DFT results

According to r²SCAN+rVV10, monoclinic SbN2Te2 (C2/m) has an energy above the convex hull of 75 meV atom⁻¹, a cohesive energy per atom of 3.49 eV atom⁻¹, a density of states at the Fermi level of 0.37 per eV per atom, a bare Sommerfeld coefficient of 4.35 mJ/(mol K²), a mass per unit volume of 4.54 g cm⁻³ and a formation energy E_f calculated with spin–orbit coupling (SOC) of -0.007 eV atom⁻¹.
At the DFT (r2SCAN) level, tetragonal Ca2Ag3AlGe4 (P-4m2) shows an energy above the convex hull of 71 meV atom⁻¹, a cohesive energy per atom of 3.49 eV atom⁻¹, a density of states at the Fermi level of 0.22 per eV per atom, a bare Sommerfeld coefficient of 5.2 mJ/(mol K²) and a mass per unit volume of 5.90 g cm⁻³.
At the r²SCAN+rVV10 level, monoclinic Na2CuSb2 (C2/m) shows an energy above the convex hull of 31 meV atom⁻¹, a cohesive energy per atom of 2.72 eV atom⁻¹, a density of states at the Fermi level of 0.29 per eV per atom, a bare Sommerfeld coefficient of 3.45 mJ/(mol K²), a mass per unit volume of 4.87 g cm⁻³ and a formation energy E_f calculated with spin–orbit coupling (SOC) of -0.321 eV atom⁻¹.
At the DFT (r2SCAN) level, orthorhombic Nb14RuPd (Cmmm) shows an energy above the convex hull of 24 meV atom⁻¹, a cohesive energy per atom of 6.38 eV atom⁻¹, a density of states at the Fermi level of 0.92 per eV per atom, a bare Sommerfeld coefficient of 34.9 mJ/(mol K²) and a mass per unit volume of 8.96 g cm⁻³.
At the DFT (r2SCAN) level, tetragonal Ti5Mo4Pd (P4/mmm) shows an energy above the convex hull of 70 meV atom⁻¹, a cohesive energy per atom of 5.18 eV atom⁻¹, a density of states at the Fermi level of 1.28 per eV per atom, a bare Sommerfeld coefficient of 30.1 mJ/(mol K²) and a mass per unit volume of 7.73 g cm⁻³.
According to PBEsol+DMFT, tetragonal W4Mo3 (I4/mmm) (-1% uniaxial strain along [110]) has a γel of 9.583 mJ/(mol K²).
At the PBEsol+DMFT level, NbWO4 (Pm) shows a γel of 3.690 mJ/(mol K²).
At the DFT (r2SCAN) level, monoclinic BaMg6Zn3 (P2_1/m) shows an energy above the convex hull of 51 meV atom⁻¹, a cohesive energy per atom of 1.76 eV atom⁻¹, a density of states at the Fermi level of 0.44 per eV per atom, a bare Sommerfeld coefficient of 10.4 mJ/(mol K²) and a mass per unit volume of 3.44 g cm⁻³.
According to PBEsol+DMFT at 600 K with a fixed double counting, FeCoB (Fmmm) has a DMFT magnetic-ion character of the band-edge states (lesser of the two edge values, 0 if there is no gap or a broad band defines it) of 0.00 % and an electronic heat capacity coefficient by DMFT of 39.96 mJ/(mol K²).
At the r²SCAN+rVV10 level, AuSn2Sb (R3m) shows an energy above the convex hull of 139 meV atom⁻¹, a cohesive energy per atom of 3.34 eV atom⁻¹, a density of states at the Fermi level of 0.26 per eV per atom, a bare Sommerfeld coefficient of 2.44 mJ/(mol K²), a mass per unit volume of 7.30 g cm⁻³ and a formation energy E_f calculated with spin–orbit coupling (SOC) of 0.051 eV atom⁻¹.
According to DFT (r2SCAN), hexagonal La3MgAlS7 (P6_3) has a S_vib(50 K) of 34 J/(mol K), a S_vib(100 K) of 112 J/(mol K), a S_vib(200 K) of 253 J/(mol K), a S_vib(298 K) of 358 J/(mol K), a S_vib(600 K) of 556 J/(mol K) and a S_vib(1000 K) of 706 J/(mol K).
At the DFT (r2SCAN) level, monoclinic Ni4PdCu3 (P2/c) shows an energy above the convex hull of 89 meV atom⁻¹, a cohesive energy per atom of 4.26 eV atom⁻¹, a density of states at the Fermi level of 0.88 per eV per atom, a bare Sommerfeld coefficient of 16.48 mJ/(mol K²) and a mass per unit volume of 9.61 g cm⁻³.
At the DFT (r2SCAN) level, trigonal K3Sr(BO3)2 (P-3m1) shows an energy above the convex hull of 37 meV atom⁻¹, a cohesive energy per atom of 5.18 eV atom⁻¹, a density of states at the Fermi level of 0.41 per eV per atom, a bare Sommerfeld coefficient of 11.8 mJ/(mol K²) and a mass per unit volume of 2.74 g cm⁻³.
According to DFT (r2SCAN), Ba3MgSn (P21/c) has an energy above the convex hull of 59 meV atom⁻¹, a cohesive energy per atom of 2.65 eV atom⁻¹, a density of states at the Fermi level of 0.59 per eV per atom, a bare Sommerfeld coefficient of 6.95 mJ/(mol K²), a mass per unit volume of 4.27 g cm⁻³ and a formation energy E_f calculated with spin–orbit coupling (SOC) of -0.432 eV atom⁻¹.
At the PBEsol+DMFT level, the (010) surface of LaYCo2 (Amm2) (6.0 Å film) shows a γel of 15.448 mJ/(mol K²).
At the r²SCAN+rVV10 level, triclinic RbAg2HfCl8 (P-1) shows an energy above the convex hull of 54 meV atom⁻¹, a cohesive energy per atom of 3.58 eV atom⁻¹, a density of states at the Fermi level of 0.16 per eV per atom, a bare Sommerfeld coefficient of 4.4 mJ/(mol K²), a mass per unit volume of 3.93 g cm⁻³ and a formation energy E_f calculated with spin–orbit coupling (SOC) of -1.548 eV atom⁻¹.